With r2SCAN shifted to the HSE06 gap, we obtain for DyAgSe2 (P212121, No. 19) (remark: 4f levels left out) a calculated blueshift of the absorption onset from the bandgap of 0.64 eV, a direct absorption edge (α = 10 μm⁻¹) of 2.98 eV, an optical absorption coefficient for vertical transitions at a wavelength of 589 nm of 0.052 per μm and a theoretical maximum power conversion efficiency of a 0.5 μm thick solar cell from direct absorption of 9.8 %.
With r2SCAN shifted to the HSE06 gap, we obtain for Eu2MgSi2O7 (P-421m, No. 113) a calculated blueshift of the absorption onset from the bandgap of 0.07 eV, a direct absorption edge (α = 10 μm⁻¹) of 3.98 eV, an optical absorption coefficient for vertical transitions at a wavelength of 589 nm of 0.00 per μm and a theoretical maximum power conversion efficiency of a 0.5 μm thick solar cell from direct absorption of 14.0 %.
Calculations on RbKCuF6 (P312) with r2SCAN shifted to the HSE06 gap yield a calculated blueshift of the absorption onset from the bandgap of 0.01 eV, a direct absorption edge (α = 10 μm⁻¹) of 3.62 eV, an optical absorption coefficient for vertical transitions at a wavelength of 589 nm of 5.2 per μm and a theoretical maximum power conversion efficiency of a 0.5 μm thick solar cell from direct absorption of 7.2 %.
Calculations on KCeMnTe3 (Cmcm, No. 63) with r2SCAN+rVV10 shifted to the HSE06 gap yield a calculated blueshift of the absorption onset from the bandgap of 0.15 eV, a direct absorption edge (α = 10 μm⁻¹) of 3.54 eV, an optical absorption coefficient for vertical transitions at a wavelength of 589 nm of 0.00 per μm and a theoretical maximum power conversion efficiency of a 0.5 μm thick solar cell from direct absorption of 6.8 %.
With r2SCAN shifted to the HSE06 gap, we obtain for AcGaAlH (P3m1) a calculated blueshift of the absorption onset from the bandgap of 0.76 eV, a direct absorption edge (α = 10 μm⁻¹) of 1.13 eV, an optical absorption coefficient for vertical transitions at a wavelength of 589 nm of 74 per μm and a theoretical maximum power conversion efficiency of a 0.5 μm thick solar cell from direct absorption of 2.3 %.
Calculations on La2ZrS5 (Pnma) with r2SCAN shifted to the HSE06 gap yield a calculated blueshift of the absorption onset from the bandgap of 0.50 eV, a direct absorption edge (α = 10 μm⁻¹) of 2.98 eV, an optical absorption coefficient for vertical transitions at a wavelength of 589 nm of 0.039 per μm and a theoretical maximum power conversion efficiency of a 0.5 μm thick solar cell from direct absorption of 12.0 %.
Calculations on Sr3Ce2HfN6 (C2/m) with r2SCAN shifted to the HSE06 gap yield a calculated blueshift of the absorption onset from the bandgap of 0.02 eV, a direct absorption edge (α = 10 μm⁻¹) of 2.21 eV, an optical absorption coefficient for vertical transitions at a wavelength of 589 nm of 5.9 per μm and a theoretical maximum power conversion efficiency of a 0.5 μm thick solar cell from direct absorption of 24.6 %.
Calculations on NaUI4Cl2 (C2) with r2SCAN+U shifted to the HSE06 gap yield a calculated blueshift of the absorption onset from the bandgap of 0.05 eV, a direct absorption edge (α = 10 μm⁻¹) of 2.14 eV, an optical absorption coefficient for vertical transitions at a wavelength of 589 nm of 8.4 per μm and a theoretical maximum power conversion efficiency of a 0.5 μm thick solar cell from direct absorption of 22.9 %.
Calculations on Bi4MnFe3O12 (P1) with r2SCAN+U shifted to the HSE06 gap yield a calculated blueshift of the absorption onset from the bandgap of 0.18 eV, a direct absorption edge (α = 10 μm⁻¹) of 3.54 eV, an optical absorption coefficient for vertical transitions at a wavelength of 589 nm of 0.00 per μm and a theoretical maximum power conversion efficiency of a 0.5 μm thick solar cell from direct absorption of 5.1 %.
Calculations on CaLaAgTe3 (P21/m, No. 11) with r2SCAN+rVV10 shifted to the HSE06 gap yield a calculated blueshift of the absorption onset from the bandgap of 0.87 eV, a direct absorption edge (α = 10 μm⁻¹) of 2.55 eV, an optical absorption coefficient for vertical transitions at a wavelength of 589 nm of 1.2 per μm and a theoretical maximum power conversion efficiency of a 0.5 μm thick solar cell from direct absorption of 14.2 %.
Calculations on Rb4RhO4 (I4/m, No. 87) with r2SCAN shifted to the HSE06 gap yield a calculated blueshift of the absorption onset from the bandgap of 0.19 eV, a direct absorption edge (α = 10 μm⁻¹) of 2.77 eV, an optical absorption coefficient for vertical transitions at a wavelength of 589 nm of 0.00 per μm and a theoretical maximum power conversion efficiency of a 0.5 μm thick solar cell from direct absorption of 6.7 %.
With r2SCAN+rVV10 shifted to the HSE06 gap, we obtain for K3Bi2CrSe6 (C2/m) a calculated blueshift of the absorption onset from the bandgap of 0.18 eV, a direct absorption edge (α = 10 μm⁻¹) of 2.82 eV, an optical absorption coefficient for vertical transitions at a wavelength of 589 nm of 1.8 per μm and a theoretical maximum power conversion efficiency of a 0.5 μm thick solar cell from direct absorption of 16.9 %.